Computed values

## Ca$_2$Pt$_3$AgSn$_4$ (P$\bar{4}$m2)
r²SCAN results
ε$_2$^inter(3 eV): 6.2
ε$_2$^inter(5 eV): 6.9

## CeAgPa$_2$O$_8$ (F222)
r²SCAN results
hole eff. mass (a direction): 5.1 mₑ
hole effective mass along b: 6.4 mₑ
m*$_h$,∥c: 13 mₑ

## CuScHfS$_4$ (Imma), Hf-site vanadium, optimal growth conditions for forming the defect
r2SCAN with HSE06 band edges results
formation energy in the -1 charge state with the Fermi level at the valence band maximum: 1.13 eV
formation energy in the -2 charge state with the Fermi level at the valence band maximum: 2.22 eV

## RbWO(P$_2$O$_7$) (P2$_1$/c), calculated at 300 K
r2SCAN+U results
size of cubic forces relative to harmonic forces in per cent for classical thermal motion: 14

## Cu$_2$MoO$_4$ (Fd$\bar{3}$m), p-type transport
HSE06 + SOC results
Seebeck coefficient at 900 K and a carrier concentration of 1e+18 cm⁻³: 899 μV K⁻¹
Seebeck coefficient at 900 K and a carrier concentration of 1e+19 cm⁻³: 700 μV K⁻¹
Seebeck coefficient at 900 K and a carrier concentration of 1e+20 cm⁻³: 502 μV K⁻¹
Seebeck coefficient at 900 K and a carrier concentration of 1e+21 cm⁻³: 306 μV K⁻¹

## cubic InN, N-site F, 1 out of 16
r²SCAN results
substitution energy: -1.91 eV

## AgCuIn2S4 (I-42m), Mg on In's site, in the growth that favours it most
r2SCAN with HSE06 band edges results
formation energy with the Fermi level at midgap: 0.46 eV

## Li$_2$WO$_4$ (R$\bar{3}$), calculated at 600 K
r²SCAN results
frequency ω at which the normalized cumulative κ$_L$ of 100 nm grains reaches 50%: 37 cm^-1
frequency ω at which the normalized cumulative κ$_L$ of 100 nm grains reaches 90%: 170 cm^-1

## La$_3$AgGa$_3$ (C2/m)
r²SCAN results
electric field gradient V$_{zz}$ at Ag: 9.68 ×10²¹ V/m²
Ag-site field-gradient asymmetry parameter: 0.32

## InGa$_2$Sb$_3$ (Cc)
HSE06 + SOC results
thermoelectric power of the undoped crystal along its least conducting principal axis at 300 K: -558 μV K⁻¹
thermoelectric power of the undoped crystal along its least conducting principal axis at 600 K: -272 μV K⁻¹
thermoelectric power of the undoped crystal along its least conducting principal axis at 900 K: -203 μV K⁻¹

## monoclinic Ga$_2$O$_3$, Ga-site In adjacent to O-site N
HSE results
remark: In_Ga–N_O(+4) can rearrange into a lower defect; In_Ga–N_O(+4) has rearranged away from the named sites; In_Ga–N_O(+4) may not be converged; the host may rearrange around In_Ga–N_O(+4)
total magnetic moment in charge state +4: 1 Bohr magnetons

## amorphous Ti62Hf38 oxide
r²SCAN results
remark: a learned potential made the glass
ε$_s$: 23.337